Simulation summary

| Crystal | Symmetry | Theory | Result |
|---|---|---|---|
| UIn₂TlI₆ | R3 | HSE | maximum absolute site-projected moment within U spheres 2.86 μB |
| CoRbBr₄ | I4₁/amd | HSE | maximum absolute site-projected moment within Co spheres 2.88 μB; maximum absolute site-projected moment within Br spheres 0.15 μB |
| MnYNaBr₆ | P3̄1c | HSE | maximum absolute site-projected moment within Mn spheres 4.57 μB |
| CeNiPH2 | P63/mmc | HSE | maximum absolute site-projected moment within Ce spheres 0.93 μB; maximum absolute site-projected moment within Ni spheres 0.24 μB |